Simulation summary

BeTi2B3 (Imm2, orthorhombic)
functional: r²SCAN
electrical resistivity due to phonon scattering at 300 K in the direction of highest conductivity, calculated with r²SCAN: 8.78 μΩ·cm
resistivity ratio of the least conductive to the most conductive direction at the r2SCAN level: 1.09
electron-phonon resistivity at 77 K in the Ziman approximation: 0.31 μΩ·cm
r2SCAN relative temperature coefficient of the electron-phonon resistivity, d(ln ρ)/dT, at 300 K: 0.526 % per K
r2SCAN Drude scattering time τ at 300 K: 21.4 fs
ħω_p (r²SCAN): 4.97 eV

L12 scandium trialuminide (Pm-3m, cubic)
functional: r²SCAN
electrical resistivity due to phonon scattering at 300 K in the direction of highest conductivity, calculated with r²SCAN: 6.24 μΩ·cm
resistivity ratio of the least conductive to the most conductive direction at the r2SCAN level: 1.00
r2SCAN electron-phonon resistivity at 77 K in the Ziman approximation: 0.45 μΩ·cm
r2SCAN relative temperature coefficient of the electron-phonon resistivity, d(ln ρ)/dT, at 300 K: 0.412 % per K
r2SCAN Drude scattering time τ at 300 K: 22.3 fs
ħω_p (r²SCAN): 5.93 eV

BeNbZrB3 (P3m1, trigonal)
functional: r²SCAN
electrical resistivity due to phonon scattering at 300 K in the direction of highest conductivity, calculated with r²SCAN: 10.70 μΩ·cm
resistivity ratio of the least conductive to the most conductive direction at the r2SCAN level: 1.51
r2SCAN electron-phonon resistivity at 77 K in the Ziman approximation: 0.66 μΩ·cm
r2SCAN relative temperature coefficient of the electron-phonon resistivity, d(ln ρ)/dT, at 300 K: 0.509 % per K
r2SCAN Drude scattering time τ at 300 K: 42.9 fs
ħω_p (r²SCAN): 3.08 eV

CuPd3Hf2 (P4mm, tetragonal)
functional: r²SCAN
electrical resistivity due to phonon scattering at 300 K in the direction of highest conductivity, calculated with r²SCAN: 8.86 μΩ·cm
resistivity ratio of the least conductive to the most conductive direction at the r2SCAN level: 1.66
r2SCAN electron-phonon resistivity at 77 K in the Ziman approximation: 1.92 μΩ·cm
r2SCAN relative temperature coefficient of the electron-phonon resistivity, d(ln ρ)/dT, at 300 K: 0.350 % per K
r2SCAN Drude scattering time τ at 300 K: 27.6 fs
ħω_p (r²SCAN): 4.16 eV

HfTiN2 (P4/mmm)
functional: r²SCAN
electrical resistivity due to phonon scattering at 300 K in the direction of highest conductivity, calculated with r²SCAN: 20.17 μΩ·cm
resistivity ratio of the least conductive to the most conductive direction at the r2SCAN level: 1.24
r2SCAN electron-phonon resistivity at 77 K in the Ziman approximation: 3.03 μΩ·cm
r2SCAN relative temperature coefficient of the electron-phonon resistivity, d(ln ρ)/dT, at 300 K: 0.392 % per K
r2SCAN Drude scattering time τ at 300 K: 3.4 fs
ħω_p (r²SCAN): 7.89 eV